Calculated properties

Calculations on NH4Ga3F9 [P63mc] with r2SCAN yield a unit cell volume of 358.7 Å³ and a number of formula units Z of 2. Calculations on MgTiRh4Zn2 [P4/mmm] with r2SCAN yield a cell volume V of 110.9 Å³ and a number of formula units Z of 1. With LDA, we obtain for NaCl-type cadmium(II) sulfide a cell volume (Z = 4) of 153.5 Å³. With PBEsol, we obtain for Co3PtN [Pm-3m] a cell volume V (5 atoms) of 52.68 Å³. Calculations on NbWSSe3 [P3m1] with rev-vdW-DF2 yield a cell volume of 123.2 Å³, a number of atoms in the cell of 6 and a volume per atom of 20.53 Å³. With PBEsol, we obtain for double perovskite Cs2NaBiBr6 a cell volume V (40 atoms) of 1471 Å³ and a volume per atom of 36.77 Å³. With SevenNet-l3i5+D3(BJ) (machine-learned potential), we obtain for PGaO2S [P4mm] a cell volume V (5 atoms) of 71.67 Å³. With PBEsol, we obtain for VGaO2 [R-3m] a conventional cell volume (hexagonal axes, Z = 3) of 129.2 Å³. With r2SCAN+D4, we obtain for tellurium(IV) oxide [Fdd2] a volume of the conventional unit cell of 373.6 Å³ and a number of formula units Z of 8. Calculations on Ba3BrCl5 [Amm2] with PET-OMat-S (machine-learned potential) yield a unit cell volume of 578.6 Å³, a number of formula units Z of 2 and a volume per atom of 32.15 Å³. With PET-OMAD-S (machine-learned potential), we obtain for LaGa3Al [I4mm] (remark: doubtful: it relaxed to a cell whose proportions differ from the given one's by over 8%) a volume of the unit cell (10 atoms) of 199.8 Å³. Calculations on Fe3Sn2Pb [Amm2] with r2SCAN yield a cell volume V of 229.6 Å³, a number of atoms in the cell of 12 and a volume per atom of 19.14 Å³. With SevenNet-l3i5+D3(BJ) (machine-learned potential), we obtain for pretulite (scandium(III) phosphate) a unit-cell volume of 253.5 Å³ and a number of atoms in the cell of 24. With PET-OMAD-S+D3(BJ) (machine-learned potential), we obtain for BaSrCa4P2Bi2 [I4mm] a unit cell volume of 670.1 Å³ and a number of formula units Z of 2. Calculations on Al4Sb3As [R-3m] with LDA yield a cell volume V (hexagonal axes) of 512.7 Å³ and a number of atoms in the cell of 24. With PBEsol, we obtain for Mn5Ge [P-62m] a cell volume of 64.70 Å³ and a number of formula units Z of 1. With PET-OMat-S (machine-learned potential), we obtain for Hf3ZrGe4Sb4 [I4mm] a unit cell volume of 506.1 Å³ and a number of formula units Z of 2. Calculations on In2ScAlO6 [P-6m2] with LDA yield a unit cell volume (10 atoms) of 115.8 Å³ and a volume per atom of 11.58 Å³. Calculations on gallium mononitride with PBE+D3 yield a unit cell volume (4 atoms) of 46.08 Å³. With MACE-MPA-0 (machine-learned potential), we obtain for Sn2TiPbO6 [P4mm] (remark: doubtful: it relaxed to a cell whose proportions differ from the given one's by over 8%) a unit cell volume of 147.3 Å³, a number of formula units Z of 1 and a volume per atom of 14.73 Å³. With RPBE, we obtain for SiSn [P-3m1] a volume of the unit cell (4 atoms) of 113.5 Å³. With PBEsol, we obtain for KZrPBr2 [P-6m2] a volume of the conventional unit cell of 154.2 Å³ and a number of atoms in the cell of 5. Calculations on EuCu2F8 [I422] with r2SCAN+rVV10 yield a unit cell volume of 290.2 Å³ and a number of formula units Z of 2. With PBEsol+D3(BJ), we obtain for Ga4TeS3H4 [P1] (remark: doubtful: it relaxed to a cell whose proportions differ from the given one's by over 8%) a volume of the conventional unit cell (12 atoms) of 216.7 Å³ and a volume per atom of 18.05 Å³. Calculations on MgCu2In2S5 [P1] with r2SCAN yield a unit cell volume (20 atoms) of 430.9 Å³. With r2SCAN, we obtain for ScPtAs [F-43m] a cell volume (Z = 4) of 230.3 Å³. Calculations on ThRuSn [P4/nmm] with r2SCAN yield a unit cell volume of 146.4 Å³, a number of formula units Z of 2 and a volume per atom of 24.40 Å³. With MACE-MPA-0 (machine-learned potential), we obtain for berlinite-type gallium(III) phosphate a volume of the conventional unit cell (Z = 3) of 247.9 Å³. With GFN1-xTB (tight binding), we obtain for B2NP [P3m1] a unit-cell volume of 35.88 Å³ and a number of formula units Z of 1. Calculations on TiMoZn4 [P4/mmm] with PBEsol yield a cell volume (6 atoms) of 85.07 Å³. With r2SCAN, we obtain for SrPt5Sb2 [Immm] a unit cell volume of 321.8 Å³ and a number of formula units Z of 2. With r2SCAN, we obtain for Li2TlCuCl4 [Cmcm] a unit cell volume (32 atoms) of 685.4 Å³ and a volume per atom of 21.42 Å³.